With hybrid DFT (HSE06), we obtain for an In monovacancy in corundum-type In2O3 (space group R-3c) (remark: further charges may be stable) a (3+/2+) defect level above the top of the valence band of 0.74 eV, a (3+/2+) defect level below the bottom of the conduction band of 1.99 eV, a (2+/+) defect level above the top of the valence band of 1.30 eV, a (2+/+) defect level below the bottom of the conduction band of 1.44 eV, a (+/-) defect level above the top of the valence band of 1.73 eV and a (+/-) defect level below the bottom of the conduction band of 1.01 eV.

With r2SCAN with HSE06 band edges, we obtain for O replacing P in CaIr2P2 (space group P3221) a (0/-) defect level above the top of the valence band of 0.01 eV and a (0/-) defect level below the bottom of the conduction band of 0.72 eV.

With r2SCAN with HSE06 band edges, we obtain for Mg replacing Ga in BaNdGaO4 (space group P212121) (remark: 4f levels left out) a (0/-) defect level above the top of the valence band of 1.17 eV and a (0/-) defect level below the bottom of the conduction band of 4.31 eV.

With DFT (r2SCAN), we obtain for N replacing O in melt-quenched amorphous Al2HfO5 (site average) (remark: the same calculation in HSE06 failed its lab check; a learned potential made the glass) a (+/0) defect level above the top of the valence band of 0.65 eV, a (0/-) defect level above the top of the valence band of 1.34 eV and a (+/-) defect level above the top of the valence band of 0.99 eV.

With r2SCAN with HSE06 band edges, we obtain for Al on Sc's site in Sr6Sc2Al4O15 (space group C2) (remark: further charges may be stable) a (+/0) defect level above the top of the valence band of 1.04 eV, a (+/0) defect level below the bottom of the conduction band of 4.73 eV, a (0/2-) defect level above the top of the valence band of 5.30 eV and a (0/2-) defect level below the bottom of the conduction band of 0.48 eV.

With hybrid DFT (HSE06), we obtain for W replacing Ga in melt-quenched amorphous InGaZnO4 (site average) (remark: this method failed its lab check; a learned potential made the glass) a (3+/2+) defect level above the top of the valence band of 2.64 eV, a (3+/2+) defect level below the bottom of the conduction band of 0.03 eV, a (2+/+) defect level above the top of the valence band of 2.72 eV and a (2+/+) defect level below the bottom of the conduction band of 0.00 eV.

With hybrid DFT (HSE06), we obtain for Ba on Rb's site in Rb2Hg3S4 (space group Ibam) a (+/-) defect level above the top of the valence band of 2.38 eV and a (+/-) defect level below the bottom of the conduction band of 0.35 eV.

With r2SCAN with HSE06 band edges, we obtain for the Mo self-interstitial in beta-MgMoO4 a (2+/+) defect level above the top of the valence band of 3.18 eV, a (2+/+) defect level below the bottom of the conduction band of 2.01 eV, a (+/0) defect level above the top of the valence band of 3.99 eV, a (+/0) defect level below the bottom of the conduction band of 1.21 eV, a (0/-) defect level above the top of the valence band of 4.93 eV and a (0/-) defect level below the bottom of the conduction band of 0.26 eV.

Calculations on a B monovacancy in rhombohedral B4C (18h site at (0.17, 0.83, 0.14)) with hybrid DFT (HSE06) yield a (+/0) defect level above the top of the valence band of 0.52 eV, a (+/0) defect level below the bottom of the conduction band of 2.01 eV, a (0/-) defect level above the top of the valence band of 1.28 eV and a (0/-) defect level below the bottom of the conduction band of 1.25 eV.

With r2SCAN with HSE06 band edges, we obtain for Ni replacing Mg in ilmenite-type MgSiO3 a (2+/+) defect level above the top of the valence band of 1.14 eV, a (2+/+) defect level below the bottom of the conduction band of 6.99 eV, a (+/0) defect level above the top of the valence band of 1.54 eV, a (+/0) defect level below the bottom of the conduction band of 6.60 eV, a (0/-) defect level above the top of the valence band of 6.04 eV and a (0/-) defect level below the bottom of the conduction band of 2.10 eV.

With DD-RSH-CAM, we obtain for Al replacing Si in hexagonal WSi2 (space group P6222) a (0/-) defect level above the top of the valence band of 0.00 eV and a (0/-) defect level below the bottom of the conduction band of 0.26 eV.

With hybrid DFT (HSE06), we obtain for Al on Ti's site in orthorhombic Y2TiO5 (space group Pnma) a (+/0) defect level above the top of the valence band of 0.83 eV, a (+/0) defect level below the bottom of the conduction band of 4.36 eV, a (0/-) defect level above the top of the valence band of 0.94 eV and a (0/-) defect level below the bottom of the conduction band of 4.25 eV.